Computed values

MnNi₂Ga in P4/mmm was studied in PBEsol, where its unit cell volume equals 46.92 Å³ and its number of atoms in the cell equals 4.
Within r2SCAN+rVV10, Mg4Te3Se in R3m is found to have a unit cell volume (hexagonal axes) of 754.6 Å³ and a number of formula units Z of 3.
Within PBEsol, CuNbGe in I4/mmm is found to have a unit cell volume of 174.0 Å³, a number of formula units Z of 4 and a volume per atom of 14.50 Å³.
LiAgF2 in R-3m was studied in LDA, where its unit cell volume (hexagonal axes) equals 133.3 Å³, its number of atoms in the cell equals 12 and its volume per atom equals 11.11 Å³.
Within AM05, NiAs-type NiS is found to have a unit cell volume (4 atoms) of 50.79 Å³.
BaSr₃Au₄Sn₄ in C2/m was studied in PBEsol, where its unit cell volume (24 atoms) equals 656.9 Å³.
Pb₂MgSn₂Te₅ in P4mm was studied in PBEsol, where its unit cell volume equals 304.8 Å³ and its number of formula units Z equals 1.
cubic VO was studied in LDA (remark: not the ground state; doubtful), where its unit cell volume equals 68.50 Å³ and its number of formula units Z equals 4.
Mo₂ZrSi₂ in I4/mmm was studied in SevenNet-l3i5 (machine-learned potential), where its unit cell volume equals 166.9 Å³ and its number of atoms in the cell equals 10.
Within PBEsol, In₃Ga₃Sb₄As₂ in P3m1 is found to have a unit cell volume of 353.8 Å³ and a number of atoms in the cell of 12.
Within PBEsol, Nb2Ni2Zn3 in C2/m is found to have a unit cell volume of 193.0 Å³ and a number of formula units Z of 2.
ScCuV₂O₇ in C2 was studied in PET-OMat-S+D3(BJ) (machine-learned potential), where its unit cell volume (Z = 2) equals 285.3 Å³.
Within PBE, Li₃CrSb₂ in I4̄2d is found to have a unit cell volume (Z = 4) of 532.3 Å³.
Al2SbI in P-6m2 was studied in LDA, where its unit cell volume (8 atoms) equals 249.0 Å³.
Within r²SCAN, Np2Ni3Si5 in Ibam is found to have a unit cell volume (Z = 4) of 608.0 Å³.
Within PBEsol, La₄O₃ in I4/mmm is found to have a unit cell volume (Z = 2) of 266.9 Å³.
Within Stillinger-Weber (force field), ordered ZnS₀.₂₅Se₀.₇₅ in Cc is found to have a unit cell volume of 706.4 Å³, a number of atoms in the cell of 32 and a volume per atom of 22.07 Å³.
Within PBEsol, Na₃SbS₃ in R3c is found to have a unit cell volume (hexagonal axes) of 942.1 Å³ and a number of atoms in the cell of 42.
ThFeSi in I4₁md was studied in r²SCAN, where its unit cell volume equals 243.6 Å³, its number of atoms in the cell equals 12 and its volume per atom equals 20.30 Å³.
RuPt₂Al₄ in C2/m was studied in r²SCAN, where its unit cell volume equals 210.9 Å³ and its number of atoms in the cell equals 14.
Within HSE06, Au₄Cu₂Li₂Zn in C2/m is found to have a unit cell volume (Z = 2) of 271.7 Å³ and a volume per atom of 15.10 Å³.
Within r²SCAN, Ca₃Sc₂Si₃O₁₂ in Ia3̄d is found to have a unit cell volume of 1835 Å³, a number of formula units Z of 8 and a volume per atom of 11.47 Å³.
Within PET-OMat-S (machine-learned potential), RuNiCo in Imm2 is found to have a unit cell volume of 69.68 Å³ and a number of atoms in the cell of 6.
Within PET-OMat-S (machine-learned potential), Rh₅Cu in P4/mmm is found to have a unit cell volume of 82.42 Å³ and a number of formula units Z of 1.